First-principles data

orthorhombic Ba-Sn compound Ba₂Sn (space group Pnma, orthorhombic), conduction electrons by r2SCAN with spin–orbit coupling (remark: The undoped crystal's own electrons and holes change the coefficient by 10 μV/K or more up to 10¹⁹ per cm³ at 600 K and up to 10¹⁹ at 900 K, and the second set's often at heavier doping and lower temperature too. Those values hang on the gap, and on giving electrons and holes the same relaxation time. r2SCAN usually makes a gap too narrow. HSE06 gives these bands a gap of 0.38 eV) => highest power factor over relaxation time (with a coefficient of at least 100 microvolt per K, 300 K) 2.3 ×10¹⁰ W/(m K² s), highest power factor over relaxation time (with a coefficient of at least 100 microvolt per K, 600 K) 7.0 ×10¹⁰ W/(m K² s)
Mg2WO5 (space group Cmcm), holes by HSE06 with spin–orbit coupling => highest power factor over relaxation time (600 K) 22 ×10¹⁰ W/(m K² s), highest power factor over relaxation time (900 K) 33 ×10¹⁰ W/(m K² s)
rhombohedral BiSb₃Te₆ (space group R3̄m, rhombohedral), conduction electrons by HSE06 with spin–orbit coupling => highest power factor over relaxation time (300 K) 5.2 ×10¹⁰ W/(m K² s), highest power factor over relaxation time (600 K) 11 ×10¹⁰ W/(m K² s), highest power factor over relaxation time (900 K) 22 ×10¹⁰ W/(m K² s)
orthorhombic BaGa₂Se₂S₂ (space group Cccm, orthorhombic), conduction electrons by r2SCAN with spin–orbit coupling => highest power factor over relaxation time (600 K) 9.5 ×10¹⁰ W/(m K² s), highest power factor over relaxation time (900 K) 18 ×10¹⁰ W/(m K² s)
orthorhombic La₄O₄Se₃ (space group Amm2, orthorhombic), conduction electrons by r2SCAN with spin–orbit coupling => highest power factor over relaxation time (with a coefficient of at least 100 microvolt per K, 300 K) 16 ×10¹⁰ W/(m K² s)
orthorhombic ordered Hg₀.₅Zn₀.₅Se (space group Pna2₁, orthorhombic), conduction electrons by r2SCAN with spin–orbit coupling (remark: The undoped crystal's own electrons and holes change the coefficient by 10 μV/K or more up to 10¹⁸ per cm³ at 900 K, and the second set's often at heavier doping and lower temperature too. Those values hang on the gap, and on giving electrons and holes the same relaxation time. r2SCAN usually makes a gap too narrow. HSE06 gives these bands a gap of 0.97 eV) => highest power factor over relaxation time (600 K) 2.5 ×10¹⁰ W/(m K² s), highest power factor over relaxation time (900 K) 4.6 ×10¹⁰ W/(m K² s)
Bi3O5 (space group P-1), electrons by HSE06 with spin–orbit coupling => highest power factor over relaxation time (300 K) 17 ×10¹⁰ W/(m K² s), highest power factor over relaxation time (600 K) 33 ×10¹⁰ W/(m K² s), highest power factor over relaxation time (900 K) 40 ×10¹⁰ W/(m K² s)
Lu3TlC (space group Pm-3m), holes by HSE06 with spin–orbit coupling => highest power factor over relaxation time (300 K) 5.0 ×10¹⁰ W/(m K² s), highest power factor over relaxation time (600 K) 18 ×10¹⁰ W/(m K² s), highest power factor over relaxation time (900 K) 32 ×10¹⁰ W/(m K² s)
TaON (space group I41md), holes by r2SCAN with spin–orbit coupling => highest power factor over relaxation time (with a coefficient of at least 100 microvolt per K, 600 K) 24 ×10¹⁰ W/(m K² s)
Mg3V2O8 (space group R-3m), electrons by HSE06 with spin–orbit coupling (remark: The electrons are so heavy that they may hop rather than move in bands, which the calculation assumes) => highest power factor over relaxation time (300 K) 20 ×10¹⁰ W/(m K² s), highest power factor over relaxation time (600 K) 21 ×10¹⁰ W/(m K² s), highest power factor over relaxation time (900 K) 20 ×10¹⁰ W/(m K² s)
trigonal Mg₂Al₂Se₅ (magnesium aluminum selenide) (space group P3̄m1, trigonal), conduction electrons by r2SCAN with spin–orbit coupling => highest power factor over relaxation time (with a coefficient of at least 100 microvolt per K, 300 K) 17 ×10¹⁰ W/(m K² s)
trigonal YCu₃S₃ (yttrium copper sulfide) (space group P3̄1m, trigonal), positive charge carriers (holes) by HSE06 with spin–orbit coupling => highest power factor over relaxation time (300 K) 13 ×10¹⁰ W/(m K² s), highest power factor over relaxation time (600 K) 36 ×10¹⁰ W/(m K² s), highest power factor over relaxation time (900 K) 57 ×10¹⁰ W/(m K² s)
CuInSnS₄ thiospinel (space group Imma, orthorhombic), positive charge carriers (holes) by HSE06 with spin–orbit coupling => highest power factor over relaxation time (300 K) 42 ×10¹⁰ W/(m K² s), highest power factor over relaxation time (600 K) 61 ×10¹⁰ W/(m K² s), highest power factor over relaxation time (900 K) 69 ×10¹⁰ W/(m K² s)
BaAg2SnTeS3 (space group P1), electrons by r2SCAN with spin–orbit coupling (remark: The undoped crystal's own electrons and holes change the coefficient by 10 μV/K or more up to 10¹⁸ per cm³ at 900 K, and the second set's often at heavier doping and lower temperature too. Those values hang on the gap, and on giving electrons and holes the same relaxation time. r2SCAN usually makes a gap too narrow. HSE06 gives these bands a gap of 1.31 eV) => highest power factor over relaxation time (300 K) 9.7 ×10¹⁰ W/(m K² s), highest power factor over relaxation time (600 K) 22 ×10¹⁰ W/(m K² s), highest power factor over relaxation time (900 K) 28 ×10¹⁰ W/(m K² s)
orthorhombic Ba₂GeS₄ (space group Pnma, orthorhombic), conduction electrons by r2SCAN with spin–orbit coupling => highest power factor over relaxation time (300 K) 6.9 ×10¹⁰ W/(m K² s), highest power factor over relaxation time (600 K) 17 ×10¹⁰ W/(m K² s), highest power factor over relaxation time (900 K) 25 ×10¹⁰ W/(m K² s)
CaAlB3O7 (space group Cmme), electrons by HSE06 with spin–orbit coupling => highest power factor over relaxation time (300 K) 3.7 ×10¹⁰ W/(m K² s), highest power factor over relaxation time (600 K) 10 ×10¹⁰ W/(m K² s), highest power factor over relaxation time (900 K) 19 ×10¹⁰ W/(m K² s)
tetragonal NbTe₄ (niobium tetratelluride) (space group P4/mcc, tetragonal), conduction electrons by r2SCAN with spin–orbit coupling (remark: The undoped crystal's own electrons and holes change the coefficient by 10 μV/K or more up to 10²¹ per cm³ at 300 K, up to 10²¹ at 600 K and up to 10²¹ at 900 K, and the second set's often at heavier doping and lower temperature too. Those values hang on the overlap, and on giving electrons and holes the same relaxation time. r2SCAN can close a real gap. HSE06 gives these bands no gap) => highest power factor over relaxation time (300 K) 0.83 ×10¹⁰ W/(m K² s), highest power factor over relaxation time (600 K) 2.7 ×10¹⁰ W/(m K² s), highest power factor over relaxation time (900 K) 3.9 ×10¹⁰ W/(m K² s)
LiN3 (space group C2/m), electrons by r2SCAN with spin–orbit coupling => highest power factor over relaxation time (300 K) 16 ×10¹⁰ W/(m K² s), highest power factor over relaxation time (600 K) 49 ×10¹⁰ W/(m K² s), highest power factor over relaxation time (900 K) 75 ×10¹⁰ W/(m K² s)
orthorhombic palladium disulfide, positive charge carriers (holes) by HSE06 with spin–orbit coupling => highest power factor over relaxation time (300 K) 6.3 ×10¹⁰ W/(m K² s), highest power factor over relaxation time (600 K) 16 ×10¹⁰ W/(m K² s), highest power factor over relaxation time (900 K) 27 ×10¹⁰ W/(m K² s)
orthorhombic BaGa₂O₄ (barium gallate) (space group Ama2, orthorhombic), positive charge carriers (holes) by r2SCAN with spin–orbit coupling => highest power factor over relaxation time (300 K) 15 ×10¹⁰ W/(m K² s), highest power factor over relaxation time (600 K) 19 ×10¹⁰ W/(m K² s), highest power factor over relaxation time (900 K) 19 ×10¹⁰ W/(m K² s)
B2 rubidium bromide, conduction electrons by r2SCAN with spin–orbit coupling => highest power factor over relaxation time (300 K) 2.4 ×10¹⁰ W/(m K² s), highest power factor over relaxation time (600 K) 6.5 ×10¹⁰ W/(m K² s), highest power factor over relaxation time (900 K) 12 ×10¹⁰ W/(m K² s)
cubic barium fluoride (space group Fm3̄m, cubic), conduction electrons by r2SCAN with spin–orbit coupling => highest power factor over relaxation time (300 K) 10 ×10¹⁰ W/(m K² s), highest power factor over relaxation time (600 K) 31 ×10¹⁰ W/(m K² s), highest power factor over relaxation time (900 K) 56 ×10¹⁰ W/(m K² s)
monoclinic Sr₂ScTaS₆ (strontium scandium tantalum sulfide) (space group P2₁/c, monoclinic), conduction electrons by r2SCAN with spin–orbit coupling (remark: The undoped crystal's own electrons and holes change the coefficient by 10 μV/K or more up to 10¹⁸ per cm³ at 900 K, and the second set's often at heavier doping and lower temperature too. Those values hang on the gap, and on giving electrons and holes the same relaxation time. r2SCAN usually makes a gap too narrow. HSE06 gives these bands a gap of 1.62 eV) => highest power factor over relaxation time (300 K) 20 ×10¹⁰ W/(m K² s), highest power factor over relaxation time (600 K) 44 ×10¹⁰ W/(m K² s), highest power factor over relaxation time (900 K) 63 ×10¹⁰ W/(m K² s)
tetragonal Hg₄BeSe₅ (mercury beryllium selenide) (space group I4̄, tetragonal), positive charge carriers (holes) by r2SCAN with spin–orbit coupling (remark: The undoped crystal's own electrons and holes change the coefficient by 10 μV/K or more up to 10¹⁹ per cm³ at 300 K, up to 10¹⁹ at 600 K and up to 10²⁰ at 900 K, and the second set's often at heavier doping and lower temperature too. Those values, of which some even have their sign reversed, hang on the gap, and on giving electrons and holes the same relaxation time. r2SCAN usually makes a gap too narrow. HSE06 gives these bands a gap of 0.50 eV) => highest power factor over relaxation time (300 K) 7.6 ×10¹⁰ W/(m K² s), highest power factor over relaxation time (600 K) 25 ×10¹⁰ W/(m K² s), highest power factor over relaxation time (900 K) 42 ×10¹⁰ W/(m K² s)
AuNb(PO4)2 (space group C2/m), electrons by HSE06 with spin–orbit coupling => highest power factor over relaxation time (300 K) 8.2 ×10¹⁰ W/(m K² s), highest power factor over relaxation time (600 K) 26 ×10¹⁰ W/(m K² s), highest power factor over relaxation time (900 K) 39 ×10¹⁰ W/(m K² s)
monoclinic BaMgP₂O₇ (barium magnesium pyrophosphate) (space group P2₁/c, monoclinic), positive charge carriers (holes) by r2SCAN with spin–orbit coupling (remark: The holes are so heavy that they may hop rather than move in bands, which the calculation assumes) => highest power factor over relaxation time (300 K) 4.0 ×10¹⁰ W/(m K² s), highest power factor over relaxation time (600 K) 5.1 ×10¹⁰ W/(m K² s), highest power factor over relaxation time (900 K) 5.4 ×10¹⁰ W/(m K² s)
tetragonal TiFe₄Si₃ (titanium iron silicide) (space group P4/mmm, tetragonal), positive charge carriers (holes) by r2SCAN with spin–orbit coupling (remark: The undoped crystal's own electrons and holes change the coefficient by 10 μV/K or more up to 10¹⁹ per cm³ at 300 K, up to 10²⁰ at 600 K and up to 10²⁰ at 900 K, and the second set's often at heavier doping and lower temperature too. Those values hang on the gap, and on giving electrons and holes the same relaxation time. HSE06 gives these bands a gap of 1.10 eV) => highest power factor over relaxation time (300 K) 12 ×10¹⁰ W/(m K² s), highest power factor over relaxation time (600 K) 33 ×10¹⁰ W/(m K² s), highest power factor over relaxation time (900 K) 49 ×10¹⁰ W/(m K² s)
monoclinic ordered MgSnAs₁.₅P₀.₅ (space group C2, monoclinic), positive charge carriers (holes) by HSE06 with spin–orbit coupling => highest power factor over relaxation time (300 K) 8.9 ×10¹⁰ W/(m K² s), highest power factor over relaxation time (600 K) 31 ×10¹⁰ W/(m K² s), highest power factor over relaxation time (900 K) 55 ×10¹⁰ W/(m K² s)
thortveitite-type magnesium pyroarsenate (space group C2/m, monoclinic), conduction electrons by r2SCAN with spin–orbit coupling => highest power factor over relaxation time (300 K) 2.7 ×10¹⁰ W/(m K² s), highest power factor over relaxation time (600 K) 7.4 ×10¹⁰ W/(m K² s), highest power factor over relaxation time (900 K) 13 ×10¹⁰ W/(m K² s)
monoclinic Ba₂SrCa₃Te₆ (barium strontium calcium telluride) (space group C2/m, monoclinic), conduction electrons by HSE06 with spin–orbit coupling => highest power factor over relaxation time (300 K) 10 ×10¹⁰ W/(m K² s), highest power factor over relaxation time (600 K) 27 ×10¹⁰ W/(m K² s), highest power factor over relaxation time (900 K) 46 ×10¹⁰ W/(m K² s)
monoclinic Ca₂ZnF₆ (calcium zinc fluoride) (space group P2₁/c, monoclinic), positive charge carriers (holes) by HSE06 with spin–orbit coupling (remark: The holes are so heavy that they may hop rather than move in bands, which the calculation assumes) => highest power factor over relaxation time (300 K) 4.0 ×10¹⁰ W/(m K² s), highest power factor over relaxation time (600 K) 2.9 ×10¹⁰ W/(m K² s), highest power factor over relaxation time (900 K) 2.9 ×10¹⁰ W/(m K² s)
trigonal SrGeWO₆ (space group P312, trigonal), conduction electrons by HSE06 with spin–orbit coupling => highest power factor over relaxation time (300 K) 5.8 ×10¹⁰ W/(m K² s), highest power factor over relaxation time (600 K) 15 ×10¹⁰ W/(m K² s), highest power factor over relaxation time (900 K) 23 ×10¹⁰ W/(m K² s)